At the HSE06 + SOC level, holes in 2H-silver gallate shows a thermopower at 900 K for a doping level of 1e+18 cm⁻³ of 851 μV/K, a thermopower at 900 K for a doping level of 1e+19 cm⁻³ of 652 μV/K, a thermopower at 900 K for a doping level of 1e+20 cm⁻³ of 454 μV/K and a thermopower at 900 K for a doping level of 1e+21 cm⁻³ of 255 μV/K.

At the r2SCAN meta-GGA level, monoclinic Y₃Sc₂S₇ in Cm, no. 8 shows an ε2 at 3 eV excluding the intraband (Drude) term of 0.72 and an ε2 at 5 eV excluding the intraband (Drude) term of 7.3.

According to r2SCAN with HSE06 band edges, N on O's site in Al4TiO8 in C2/m (site 4i at 0.44 0 0.08) (remark: further charges may be stable) has an unpaired-spin count for q = 0 of 1 and an unpaired-spin count for q = -1 of 0.00.

According to r2SCAN meta-GGA, rhombohedral In₅N₂PAs₂ in R3m, no. 160 has a density of 5.815 g/cm3, an average nearest-neighbour interatomic distance of 2.360 angstrom, a unit-cell parameter a of 3.961 angstrom, a unit-cell edge length c of 49.37 angstrom and an average distance from the In site to its first coordination shell of 2.433 angstrom.

At the G₀W₀@r2SCAN level, Na2HgF4 in I41/amd shows a bandgap calculated with G0W0 of 5.82 eV.

At the r2SCAN meta-GGA level, hexagonal LaMn₂Ni₃ in P6/mmm, no. 191 shows a dNN(Mn–Ni) of 2.48 angstrom and a dNN(La–Mn) of 3.04 angstrom.

According to BLYP, tetragonal ordered Cd₀.₂₅Zn₀.₇₅O in P4̄m2, no. 115 has an average volume per atom of 13.7 Å^3/atom.

At the HSE06 hybrid DFT level, trigonal NaCaLaF₆ in P3, no. 143 shows a theoretical E_gap of 9.65 eV.

At the r2SCAN meta-GGA level, monoclinic Ga₃PAsSb in Cm, no. 8 shows a density of 5.095 g/cm3, an average nearest-neighbour interatomic distance of 2.429 angstrom, a unit-cell parameter a of 13.47 angstrom, a lattice parameter b of 4.065 angstrom, a unit-cell edge length c of 5.747 angstrom and a lattice angle β of the conventional cell of 115.2 degrees.

At the r2SCAN meta-GGA level, monoclinic ZnAl₄O₇ in C2/c, no. 15 shows an elastic stiffness C44 of 88.6 GPa, an elastic stiffness C55 of 83.7 GPa, an elastic stiffness C66 of 31.3 GPa, an elastic stiffness C15 of 25.2 GPa, an elastic stiffness C25 of 11.2 GPa and an elastic stiffness C35 of -24.3 GPa.

According to r2SCAN meta-GGA, orthorhombic Sc₂HfRh in Cmcm, no. 63 has a Sc 3d contribution to N(EF) in states per eV per Sc atom of 0.80, a Hf 5d contribution to N(EF) in states per eV per Hf atom of 0.93 and a Rh 4d contribution to N(EF) in states per eV per Rh atom of 0.27.

According to r2SCAN meta-GGA, orthorhombic ZrCoAs in Pnma, no. 62 (remark: metallic, and in good metals electrons carry most of the heat) has a B/G ratio of 1.78, a speed of sound (longitudinal) of 5.98 km/s, a shear sound velocity of 3.39 km/s, an average sound velocity of 3.77 km/s, a ΘD of 455 K and a κL,min of 1.2 W/m-K.